Computed values

MgHgSe₂ (No. 1); r²SCAN+rVV10; conventional cell volume: 209.8 Å³; number of formula units Z: 2; volume per atom: 26.22 Å³
rock-salt GaN; DFT-PBE; cell volume (8 atoms): 77.76 Å³; volume per atom: 9.720 Å³
Cs₂ZnSi (No. 63); BEEF-vdW; unit cell volume (16 atoms): 647.8 Å³; volume per atom: 40.49 Å³
Cd3HgSe3Te (Cm); AM05; cell volume: 483.7 Å³; number of formula units Z: 2; volume per atom: 30.23 Å³
layered alpha-LiAlO₂; MACE-MPA-0 (machine-learned potential); unit cell volume (hexagonal axes, Z = 3): 99.85 Å³
LiNbCoAl (No. 216); PET-OMat-S+D3(BJ) (machine-learned potential); cell volume V (16 atoms): 204.0 Å³; volume per atom: 12.75 Å³
Co₃PtN (No. 221); DFT (r2SCAN); unit-cell volume: 54.44 Å³; number of atoms in the cell: 5
cubic HgTe (No. 216); optB86b-vdW; unit cell volume: 284.7 Å³; number of formula units Z: 4